Computed values

| formula | space group | theory | absorption of a small sphere in water (400 to 700 nm) [μm²/μm³] | absorption of a small sphere in water (700 to 1350 nm) [μm²/μm³] |
|---|---|---|---|---|
| BiC2Zr4 | #166 | r2SCAN | 18 | 5.6 |
| Al2La3Sn4 | #12 | r2SCAN | 14 | 4.9 |